First-principles data

Ir2LaB2N [I4/mmm], under uniaxial strain of +1.6% in the [001] direction, other dimensions fixed by optB88-vdW => mean density of states in a window of roughly ±0.2 eV centred on E_F 0.192 states/eV per atom, energy difference ΔE with respect to the unstrained lattice 3.401 meV atom⁻¹, stress along the uniaxial loading direction (positive for tension) 5.475 GPa
WTaS2Se2 [P3m1], +2% isotropic strain within the (0001) plane by DFT (LDA) => mean density of states in a window of roughly ±0.2 eV centred on E_F 0.456 states/eV per atom
Y3Si [R-3m] by SG4 => mean density of states in a window of roughly ±0.2 eV centred on E_F 1.490 states/eV per atom, average Fermi velocity 2.443 10⁵ m/s
NbV5Sn2 [P-4m2] by r²SCAN+SOC => mean density of states in a window of roughly ±0.2 eV centred on E_F 1.205 states/eV per atom
Pd4TiSc3 [I4/mmm], +2% (001) biaxial strain, out-of-plane dimension fixed by rMS-RPBEl => mean density of states in a window of roughly ±0.2 eV centred on E_F 0.837 states/eV per atom
PbAg2SrGe [Imm2] by AM05 => mean density of states in a window of roughly ±0.2 eV centred on E_F 0.323 states/eV per atom
NiRhSr [Imma], constrained to the CaRhNi lattice by AM05 => mean density of states in a window of roughly ±0.2 eV centred on E_F 0.762 states/eV per atom
Al3Ga2PdMg3 [P-62m] by WC => mean density of states in a window of roughly ±0.2 eV centred on E_F 0.352 states/eV per atom
trigonal barium disilicide, -1.5% isotropic strain within the (11-20) plane by DFT-PBEsol => mean density of states in a window of roughly ±0.2 eV centred on E_F 0.378 states/eV per atom, average Fermi velocity 5.909 10⁵ m/s, energy difference ΔE with respect to the unstrained lattice 3.977 meV atom⁻¹, average of the two in-plane principal stresses (tension taken as positive) -1.708 GPa
Sc6MgZnO2 [Fm-3m], +1.6% biaxial strain in the (110) plane, other dimensions held by DFT-HSE06 => mean density of states in a window of roughly ±0.2 eV centred on E_F 0.429 states/eV per atom, energy difference ΔE with respect to the unstrained lattice 6.654 meV atom⁻¹, average of the two in-plane principal stresses (tension taken as positive) 3.694 GPa
IrCs2Cl2Br4 [I4/mmm] by DFT-PBEsol => mean density of states in a window of roughly ±0.2 eV centred on E_F 0.822 states/eV per atom
HfTiCN [P-6m2] by mBEEF => mean density of states in a window of roughly ±0.2 eV centred on E_F 0.301 states/eV per atom
NiCo3 [R-3m], +3% (0001) biaxial strain, out-of-plane dimension fixed by AM05 => mean density of states in a window of roughly ±0.2 eV centred on E_F 1.194 states/eV per atom, average Fermi velocity 2.817 10⁵ m/s, degree of spin polarisation around E_F -73.07 %, largest atomic spin magnetic moment 1.654 Bohr magnetons, energy difference ΔE with respect to the unstrained lattice 33.90 meV atom⁻¹, average of the two in-plane principal stresses (tension taken as positive) 16.03 GPa
Sn3Se4Te2 [P3m1], at p = 3 GPa by rev-vdW-DF2 => mean density of states in a window of roughly ±0.2 eV centred on E_F 0.449 states/eV per atom
Zn4YMg [P6/mmm] by DFT-PBEsol => mean density of states in a window of roughly ±0.2 eV centred on E_F 0.459 states/eV per atom, shear modulus (VRH average) 37.25 GPa, E_Hill 95.31 GPa, elastic tensor component C11 146.2 GPa, elastic tensor component C12 34.00 GPa, elastic tensor component C13 57.85 GPa
Ni6TiGe [P4/mmm] by rMS-RPBEl => mean density of states in a window of roughly ±0.2 eV centred on E_F 0.498 states/eV per atom